Calculated properties

[r²SCAN+rVV10] LiInP2Se6 (space group P-31c): total magnetic moment = 0.00 μB per formula unit
[r2SCAN] monoclinic Fe2Co3Pd4 (space group C2/m, #12) (remark: another spin order may be lower): total magnetic moment = 13.48 μB per formula unit
[r2SCAN] tetragonal BaSrO2 (space group P4/mmm, #123): total magnetic moment = 0.00 μB per formula unit
[r2SCAN] cubic Ac4Ir3 (space group I-43d, #220): total magnetic moment = 0.00 μB per formula unit
[r²SCAN+rVV10] orthorhombic ErAgSe2 (space group P212121, #19) (remark: 4f moments left out): total magnetic moment = 0.00 μB per formula unit
[HSE06+D3] orthorhombic LaGaSb2 (space group C2221, #20): total magnetic moment = 0.00 μB per formula unit
[r2SCAN] LuCuO2 (space group P42/mmc): total magnetic moment = 0.00 μB per formula unit
[r2SCAN] hexagonal La2O2S: total magnetic moment = 0.00 μB per formula unit